Computed values

- a-Si0.7Sn0.3O2/4H-SiC: r2SCAN (remark: a learned potential made the glass) dielectric film density 3.02 g/cm3, high-frequency dielectric constant of the insulator 2.38
- a-Zr0.6Si0.4O1.71N0.19/4H-SiC: r2SCAN (remark: a learned potential made the glass) dielectric film density 3.962 g/cm3, high-frequency dielectric constant of the insulator 3.604